Computed values

Fe2RhIr6 (P-1); DFT-r2SCAN; largest spin moment within a sphere 3.10 μB